Computed values

P-AuBr; PBE+D3(BJ); unit cell volume (8 atoms) 218.3 Å³
davemaoite (CaSiO3) in Pm-3m; PET-OMat-S+D3(BJ) (machine-learned potential); cell volume V (5 atoms) 45.93 Å³
Cs2Li4AsSb in Pmm2; r2SCAN+D4; cell volume V (8 atoms) 233.6 Å³
AgAuS in P21/m; GGA-PBEsol; volume of the conventional unit cell (Z = 2) 131.1 Å³
Mg5Cd in Amm2; PET-OMAD-S (machine-learned potential); volume of the conventional unit cell (12 atoms) 260.3 Å³
Fe2O3 in C2/m; r2SCAN+U; conventional cell volume (80 atoms) 875.2 Å³
SrLiN in I4mm; r²SCAN; cell volume V 95.42 Å³; number of atoms in the cell 6
AuO2F6 in P-1; r2SCAN+D3(BJ) (remark: doubtful: two programs disagree under rev-vdW-DF2); unit cell volume 112.7 Å³; number of formula units Z 1
fluorite-type CoSi2 in Fm-3m; GGA-PBEsol; conventional cell volume (Z = 4) 149.9 Å³
Ti2RhB2 in P4/mbm; r²SCAN; cell volume (Z = 2) 110.0 Å³
Ba8In2Ga in C2/m; r²SCAN; cell volume V (22 atoms) 1009 Å³; volume per atom 45.85 Å³
CaZnOS in P63mc; SevenNet-0+D3(BJ) (machine-learned potential); unit cell volume 136.5 Å³; number of atoms in the cell 8
ReO3Cl in Pmn21; r2SCAN+rVV10; unit cell volume 187.1 Å³; number of formula units Z 2
CrB-type NbB; r²SCAN; unit cell volume (Z = 4) 91.34 Å³
In2AgZn in P4mm; AM05; unit cell volume 80.67 Å³; number of atoms in the cell 4
Ti3Al4 in C2/m; GGA-PBEsol; cell volume V 222.4 Å³; number of atoms in the cell 14
Ag2Cr3BiO8 in R-3m; PBE+U; volume of the unit cell (hexagonal axes) 541.4 Å³; number of atoms in the cell 42
ZrS2 in Cmc21; PET-OMAD-S+D3(BJ) (machine-learned potential); volume of the conventional unit cell (12 atoms) 248.8 Å³
EuZnAsF in P4/nmm; r²SCAN; unit cell volume (8 atoms) 148.7 Å³; volume per atom 18.59 Å³
RaSnF6 in R-3; GGA-PBEsol; unit cell volume (hexagonal axes, Z = 3) 371.0 Å³; volume per atom 15.46 Å³
FrAuCu2S2 in C2/m; BEEF-vdW; unit cell volume (12 atoms) 376.1 Å³
U2Mo2C3 in C2/m; r²SCAN; unit cell volume 201.5 Å³; number of formula units Z 2
Ta2RuB2 in P4/mnc; r²SCAN; cell volume 235.2 Å³; number of atoms in the cell 20
Sc2SnO in P63/mmc; GGA-PBEsol; unit cell volume (8 atoms) 130.2 Å³